Simulation summary

| Compound | Symmetry | Theory | Unit cell volume [Å³] | Number of atoms in the cell |
|---|---|---|---|---|
| AuPd5As | P4/mmm | SevenNet-0 (machine-learned potential) | 115.7 | 7 |